compound	space group	theory	result
FrLa2AgS4	Cmcm	r2SCAN + spin-orbit coupling	valence spin splitting 0.00 meV; valence spin splitting coefficient α 0.00 eV Å; conduction spin splitting 0.00 meV; conduction spin splitting coefficient α 0.00 eV Å
RuMg4La	Pmma	DFT-r2SCAN	unscreened plasma energy of free electrons 3.44 eV; least unscreened plasma energy over polarisations 2.81 eV; lowest plasmon 11.36 eV; plasmonic quality −ε1/ε2 at 633 nm 0.28; sunlight absorbed by an opaque piece 38 %; daylight through a 10 nm film 29 %
MnCuKTe3	P21/m	r2SCAN+rVV10	field gradient Vzz (K) -0.72 ×10²¹ V/m²; field gradient's asymmetry (K) 0.30; quadrupole coupling size (K) 1.05 MHz; highest NQR line (K) 0.534 MHz; field gradient Vzz (Cu) 1.46 ×10²¹ V/m²; field gradient's asymmetry (Cu) 0.64
PbZnB2O6	P2/c	r2SCAN+rVV10	density 6.35 g/cm³; cohesive energy 5.39 eV/atom